{"compound": "cubic LaCaAuAg", "space_group": "F-43m", "method": "r²SCAN", "cell volume V [Å³]": 409.8, "number of atoms in the cell": 16}
{"compound": "tetragonal LiHg2TlS4", "space_group": "I-42m", "method": "PBEsol", "cell volume V (16 atoms) [Å³]": 389.1}